| Crystal | Space group | Case | Method | Remark | Result |
|---|---|---|---|---|---|
| Ag(100)–1L WSe2 interface | - | - | r²SCAN+rVV10 | - | unrelaxed work of separation 0.707 J/m²; spacing 2.767 Å; work function of the contact 4.354 eV |
| InCl | Cmcm | - | HSE06 with spin–orbit coupling | - | undoped conductivity over relaxation time (a, 900 K) 0.0015 ×10¹⁸ per Ω m s; undoped conductivity over relaxation time (b, 900 K) 0.00071 ×10¹⁸ per Ω m s; undoped conductivity over relaxation time (c, 900 K) 0.0022 ×10¹⁸ per Ω m s |
| CaTaSbO6 | P-31c | - | r2SCAN meta-GGA | without LO-TO splitting | highest zone-center phonon 734 cm⁻¹ |
| ZrPd7 | I4/mmm | - | r2SCAN meta-GGA | - | mean Bader charge (Zr) 1.84 e; mean Bader charge (Pd) -0.26 e |
| Mg3Rh2Sb4 | R3 | - | r²SCAN+rVV10 | - | volume 22.4 Å³ per atom |
| Ca3Sn2O7 | Cmc2_1 | - | r²SCAN+rVV10 | - | shear modulus 71 GPa; Young's modulus 185 GPa |
| MnFe2 | Cmcm | - | r2SCAN meta-GGA | - | mean Bader charge (Mn) 0.22 e; mean Bader charge (Fe) -0.11 e |
| Cs2RbPuO5 | Immm | - | r2SCAN meta-GGA | - | electron density of states mass 15 m_e; effective density of conduction states at 300 K 1.4e+21 per cm³; distance to the next conduction band of its spin 0.00 eV; hole mass 3.3 m_e; hole density of states mass 4.9 m_e; effective density of valence states at 300 K 2.7e+20 per cm³ |
| Y2C | Fd-3m | - | HSE06 hybrid DFT | doubtful: it includes the strain energy of another functional's geometry | formation energy -0.41 eV per atom |
| K4CdAs2 | R-3m | - | DD-RSH-CAM with spin-orbit coupling | - | calculated excess of the least direct gap over the band gap by DD-RSH-CAM 0.01 eV |
| U5Mo10B24 | Pmmn | - | r2SCAN meta-GGA | - | calculated band gap 0.00 eV |
| Ba4ZrTi2SnO12 | R-3m | - | HSE06 hybrid DFT | - | magnetic moment 0.00 μB per atom |
| CaZnSi | P63/mmc | - | r2SCAN meta-GGA | - | plasma frequency 1.54 eV; rms Fermi velocity 3.61 ×10⁵ m/s; resistivity times mean free path 92.4 ×10⁻¹⁶ Ω m²; lowest plasma frequency 1.22 eV; highest plasma frequency 1.67 eV; resistivity times mean free path along best axis 91.6 ×10⁻¹⁶ Ω m² |
| CaBi4O9 | P2/c | electrons | HSE06 with spin–orbit coupling | - | Seebeck coefficient at 600 K (doping 1e+18 per cm³) -630 μV/K; Seebeck coefficient at 600 K (doping 1e+19 per cm³) -432 μV/K; Seebeck coefficient at 600 K (doping 1e+20 per cm³) -241 μV/K; Seebeck coefficient at 600 K (doping 1e+21 per cm³) -96 μV/K |
| Na3OCl | Pm-3m | oxygen-on-chlorine antisite defect, in the growth that favours it most | r²SCAN with HSE06 band edges | - | formation energy with Fermi level in mid gap 0.83 eV |
| Zr5Pb3As | P6_3/mcm | - | r2SCAN meta-GGA | - | field gradient Vzz (Pb) 23.8 ×10²¹ V/m²; field gradient's asymmetry (Pb) 0.92; field gradient Vzz (As) 7.71 ×10²¹ V/m²; field gradient's asymmetry (As) 0.00; quadrupole coupling size (As) 57.9 MHz; highest NQR line (As) 29.0 MHz |